First-principles data

## Cu₂₆Pb [Fm3̄m, No. 225]
DFT (PBEsol) results
volume of the conventional unit cell: 1278 Å³
number of atoms in the cell: 108
volume per atom: 11.83 Å³

## Pd₅Au [P4/mmm, No. 123]
r2SCAN meta-GGA results
volume of the conventional unit cell (Z = 1): 92.08 Å³

## SiGe [Imm2, No. 44]
DFT (PBEsol) results
volume of the conventional unit cell (12 atoms): 255.2 Å³

## K₉Pb [P1̄, No. 2]
r2SCAN meta-GGA results
volume of the conventional unit cell: 1375 Å³
number of atoms in the cell: 20

## TaTi2Ru3 [P4/mmm]
vdW-DF3-opt1 results
volume of the conventional unit cell: 87.88 Å³
number of formula units Z: 1
volume per atom: 14.65 Å³

## SrAgSF [P4/nmm, No. 129]
HSEsol results
volume of the conventional unit cell (8 atoms): 145.6 Å³
volume per atom: 18.20 Å³

## PoSe₂ [C2/m, No. 12]
DFT-LDA results
volume of the conventional unit cell (Z = 4): 333.4 Å³

## LaSeF [P6₃/mmc, No. 194]
r²SCAN+rVV10 results
volume of the conventional unit cell: 125.7 Å³
number of formula units Z: 2